Computed values

Crystal, Theory, Remark, S_vib at T = 300 K [k_B per atom], Zero-point vibrational energy [meV/atom]
"Si-Al-O-N glass (cation ratio Si:Al = 82:18, N/(N+O) = 0.23)", r2SCAN+rVV10, a learned potential made the glass, 1.56, 104
Si₀.₅₁P₀.₂₆Y₀.₂₃Ox glass, r2SCAN+rVV10, a learned potential made the glass, 1.89, 97.2
"Ge–Te–Se glass (30 at.% Ge, 38 at.% Te and 32 at.% Se)", r2SCAN+rVV10, a learned potential made the glass, 5.28, 24.0
La₀.₅₄Hf₀.₄₆Ox glass, r2SCAN+rVV10, a learned potential made the glass, 2.87, 57.2
amorphous Si57H43 at 1.873 g/cm³, r2SCAN+rVV10, a learned potential made the glass, 1.78, 124
LaSiOx glass (La:Si = 88:12), r2SCAN+rVV10, a learned potential made the glass, 3.04, 54.9
amorphous Si51Sr30Zr19 oxynitride with 19% N, r2SCAN+rVV10, a learned potential made the glass, 2.15, 84.3
amorphous Sn45Zn23Ge21Si11 oxide, r2SCAN+rVV10, a learned potential made the glass, 2.36, 73.5
Si₀.₆₃P₀.₂₅Y₀.₁₂Ox glass, r2SCAN+rVV10, a learned potential made the glass, 1.83, 101
"Si-Ca-O-N glass (cation ratio Si:Ca = 93:7, N/(N+O) = 0.18)", r2SCAN+rVV10, a learned potential made the glass, 1.61, 104
Zr₀.₅Ti₀.₃₆Bi₀.₁₄Ox glass, r2SCAN+rVV10, a learned potential made the glass, 2.32, 68.3
"Ge–As–Sb–Se glass (21 at.% Ge, 19 at.% As, 22 at.% Sb and 38 at.% Se)", r2SCAN+rVV10, a learned potential made the glass, 4.99, 25.3